r2SCAN+rVV10 run on Cs4TeI2 (Cmmm) finished: ρ = 3.25 g/cm3, decomposition energy ΔEd (compound minus competing phases) = 124 meV per atom, cohesive energy Ec = 2.66 eV per atom
r²SCAN run on Er2Re3Si5 (P4/mnc) finished: density of states at the Fermi level = 0.36 per eV per atom
GLLB-SC run on Xe (P63/mmc), P = 6 GPa finished: calculated smallest valence-to-conduction band gap at the same k-point = 9.948 eV; vs experimental value: Xe (solid, Fm-3m) at ambient pressure: band gap = 9.28 eV (exciton absorption spectrum)
HSE06 run on Al1 Mo3 (Immm) finished: ΔHf = -0.09 eV per atom
r²SCAN run on Cu2 Mg1 S1 Se3 Sn1 (Cm) finished: ρ = 4.842 g/cm3, nearest-neighbor distance averaged over all atoms = 2.383 Å, unit-cell parameter a = 8.094 Å, cell length b = 8.106 Å, unit cell dimension c = 6.928 Å, angle β between the conventional lattice vectors a and c = 125.6 °
PBEsol+DMFT run on Mo1 Ru1 Ti2 (Fm-3m) finished: largest local d moment surviving at long times in the paramagnet = 0.155 Bohr magnetons, highest instantaneous on-site magnetic moment of the d electrons = 1.764 Bohr magnetons, ratio of the quasiparticle effective mass to the band mass = 1.135
r²SCAN run on In2 Sc1 Y1 (Cmmm) finished: largest magnetic moment from the spin density integrated over an atomic sphere = 0.42 Bohr magnetons
r2SCAN+rVV10 run on As2 Sb1 Sn3 (Fmm2) finished: Vzz at the Sb nucleus = -9.82 ×10²¹ V/m², EFG asymmetry (Sb) = 0.08, unsigned quadrupole coupling constant (QCC) of Sb = 129 MHz, highest zero-field quadrupole resonance frequency of the Sb nuclei = 38.6 MHz, Vzz at the As nucleus = -4.84 ×10²¹ V/m², EFG asymmetry (As) = 0.41
AMSET without the carriers' screening of phonons (r2SCAN's bands fitted to HSE06's, with spin-orbit coupling) run on Ba1 N2 Zr1 (P4/nmm) finished: POP share of the total hole scattering rate at 600 K (pure crystal) = 97 %, p-type power factor anisotropy at 600 K (AMSET, best-axis peak over worst-axis value at the same doping) = 19.2, (S²σ)_max for hole doping along the highest-PF axis (AMSET, T = 600 K) = 19.3 μW/(cm K²), σ (p = 10¹⁹ cm⁻³, 600 K, AMSET) = 11 S/cm, hole mobility at p = 10¹⁹ cm⁻³ and 600 K (AMSET) = 7 cm2/V·s
r²SCAN run on Ir7 W1 (Fm-3m) finished: D(EF) with spin-orbit interaction = 0.62 per eV per atom, cohesive energy per atom with spin-orbit coupling (SOC) = 6.68 eV per atom
r²SCAN run on Ag3 Ga1 Mg3 Zn2 (P-62m) finished: reflectance at 450 nm = 75 %, reflectance at 550 nm = 72 %, reflectance at 633 nm = 67 %, reflectance at 650 nm = 67 %
r²SCAN run on Rh5InAl4 (P4/mmm) finished: ħω_p = 4.6 eV, Fermi velocity vF (rms) = 0.65 ×10⁶ m/s, logarithmic moment ωln of the Eliashberg function = 18 meV, coupling-weighted RMS phonon energy = 23 meV, Eliashberg function moment 2∫ω α²F(ω) dω = 90 meV², λ-weighted median phonon energy = 18 meV
HSE06 run on Be2 Mg1 S3 (Cc), sulfur vacancy, at (0.36, 0.23, 0.63), Wyckoff 4a (remark: further charges may be stable) finished: trap level Et − Ev (2+/1+) = 2.25 eV, trap depth Ec − Et (2+/1+) = 1.87 eV, trap level Et − Ev (1+/0) = 2.52 eV, trap depth Ec − Et (1+/0) = 1.60 eV
r²SCAN run on Cu1 Na2 S4 Sb1 (Amm2), -1.5% equibiaxial strain in (001) finished: mean in-plane normal stress in the tension-positive convention = -0.686 GPa
PBEsol+DMFT run on Cu5 Fe1 Pt2 (I4/mmm) (remark: not the ground state) finished: largest local d moment surviving at long times in the paramagnet = 2.722 Bohr magnetons, highest instantaneous on-site magnetic moment of the d electrons = 2.857 Bohr magnetons
HSE06 run on SrSbSe2F (P4/nmm) finished: calculated smallest direct gap = 0.14 eV